Simulation summary

HSE06 hybrid DFT predicts that Vac_{O} in triclinic MgMoO4·H2O (space group P-1, #2) (atomic position 2i: 0.41, 0.03, 0.22) (remark: further charges may be stable) has a (2+/0) charge transition level above the VBM of 3.09 eV and a (2+/0) charge transition level below the CBM of 2.61 eV.

r2SCAN meta-GGA gives Ra2LuNpO6 (space group Fm-3m) a closest Np–O contact distance of 2.15 Å, a closest Lu–O contact distance of 2.21 Å and a closest Ra–O contact distance of 3.08 Å.